Simulation summary

trigonal GaTiMgB3 (P-3m1) by r²SCAN, with faces that a learned potential relaxed and DFT didn't → E_form of a 5 nm particle from MLFF-relaxed slabs not re-relaxed in DFT -0.423 eV/atom